First-principles data

At the DFT (LDA) level, Mg3HgS4 in P-43m shows a K_0 of 63 GPa.
At the DFT-r2SCAN level, Ni12Pt3Zn in P4/mmm shows a density of states at the Fermi energy including spin-orbit interaction of 1.04 per eV per atom and a cohesive energy including spin-orbit coupling of 4.57 eV per atom.
At the DFT-r2SCAN level, BaO7Pr2Sc2 in P4_2/mnm shows a high-frequency edge of the phonon DOS of 710 1/cm, an average phonon frequency of 299 1/cm, a Debye temperature θ_D from the average phonon frequency of 574 K, a largest phonon band gap of 79 1/cm, a vibrational energy at 0 K of 55.7 meV/atom and a c_v at 298 K of 0.396 J/g·K.
According to CHGNet 0.3.0 (machine-learned potential), cubic O3W (+6.75% shear strain between [001] and [110]) (remark: without LO-TO splitting) has a top zone-centre optical mode of 543 1/cm.
According to SevenNet-l3i5 (machine-learned potential), BiCoK3MgO6 in C2 has a v_t (polycrystal) of 2.892 km/s and a θ_D from the mean sound velocity of 395.1 K.
At the DFT-r2SCAN level, BNNiSr in P4/nmm shows an E_form of -0.83 eV per atom.
At the DFT-r2SCAN level, Ba2Ge6Pd in P-3m1 shows a mean imaginary dielectric constant ε₂ due to interband transitions at wavelengths of 800 to 2500 nm of 23.
At the r2SCAN+rVV10 level, ClPaRbTe2 in P2_1/m shows an electron effective mass m_n* (density of states) of 9.8 m₀, a N_C (300 K) of 7.7e+20 per cm³, an energy offset of the next same-spin conduction band of 0.05 eV, a density-of-states mass m_d* for holes of 21 m₀, a valence-band effective DOS at 300 K of 2.5e+21 per cm³ and a valence-band separation E_v1 − E_v2 within the VBM spin channel of 0.05 eV.
According to DFT-r2SCAN, ordered Hf0.5Zr1.5Ni in P4mm (remark: without LO-TO splitting) has a top zone-centre optical mode of 223 1/cm.
According to mBEEF, ordered Ta0.5Nb0.5S2 in P2/m has a density of states N(E) averaged over approximately E_F ± 0.4 eV of 0.488 states/eV per atom.
According to r2SCAN+rVV10 with HSE06 band edges, Pm-3m RuAl(100) on P63/mmc InGaO3(0001), fit 4 (remark: this method failed a lab check: a barrier's change between two metals on one substrate) has a Schottky barrier to the conduction band of 0.437 eV and a Schottky barrier to the valence band of 2.86 eV.
According to r2SCAN+rVV10, Al2Se2Te2Zn in P1 has an E_form of -0.75 eV per atom.
According to r2SCAN+rVV10, Pd (001) bonded to C49-structured TiSi2 (010) (remark: this method failed its lab check) has an interfacial cleavage energy of 4.50 J m-2, a work of adhesion (limited to the metal's work of cohesion) of 4.20 J m-2 and an angle of contact of 0 °.
According to DFT-PBEsol, α-Mg2O7V2 (-1% uniaxial strain along [010]) has a theoretical min. direct gap of 3.208 eV.
At the r2SCAN+U level, K2CoV2O7 in P-421m (at 300 K) shows a median speed of heat-carrying phonons along the lowest-κ direction of 1.5 km/s.
At the DFT-r2SCAN level, Bi2O8SbY in Cmmm shows an E_form of -1.76 eV per atom.
According to DFT-r2SCAN, LaAg7Zn5 in Imm2 has an elastic stiffness constant C11 of 149 GPa, an elastic stiffness constant C12 of 66.9 GPa, an elastic stiffness constant C13 of 61.7 GPa, an elastic stiffness constant C22 of 145 GPa, an elastic stiffness constant C23 of 66.8 GPa and an elastic stiffness constant C33 of 155 GPa.
At the r2SCAN+rVV10 level, Ca (001) bonded to ReB2 (11−20) shows an interfacial cleavage energy of 2.85 J m-2, a work of adhesion (limited to the metal's work of cohesion) of 1.10 J m-2, an angle of contact of 0 ° and an interface distance d_int of 2.13 Å.
At the DFT-r2SCAN level, Al2LiNi in Fm-3m shows a cell volume per atom of 12.4 A^3/atom.
According to r2SCAN+U+rVV10, Cl4K2Ni in I4/mmm has a first-order pressure coefficient of the electronic gap of -0.8 meV/GPa, a theoretical derivative of the band gap with respect to ln V of 0.02 eV, a theoretical direct-gap volume deformation potential a_V of -0.86 eV, a relative change in magnetic moment per unit volumetric strain, (dM/M)/(dV/V) of 0.04 and a bulk modulus B of 30.1 GPa.
According to DFT-r2SCAN, FNiSb in Pmn2_1 has a largest sphere-integrated spin magnetic moment of 1.09 μB, an avg. spin splitting (VBM − 1 eV to VBM) of 0.065 eV, an average spin splitting in the lowest 1 eV of unoccupied states of 0.036 eV and a total energy of the lowest non-AM ordering minus that of the lowest AM ordering of 11 meV per magnetic atom.
According to r2SCAN+rVV10, AsBa2NZn in P2_1/m has an electron effective mass m_n* (density of states) of 2.3 m₀, a N_C (300 K) of 8.6e+19 per cm³, an energy offset of the second conduction band from the first of 0.00 eV, a hole effective mass of 0.34 m₀, a density-of-states mass m_d* for holes of 1.5 m₀ and a valence-band effective DOS at 300 K of 4.8e+19 per cm³.
At the r2SCAN+rVV10 with HSE06 band edges level, Bi4(P2Se6)3 in P-1 shows a Fermi-level limit for hole doping measured upward from the top of the valence band of 0.72 eV and an n-type pinning energy below the conduction band minimum of 0.70 eV.
At the DFT-r2SCAN level, Au3InSc4 in C2/m shows a cell volume per atom of 20.1 A^3/atom.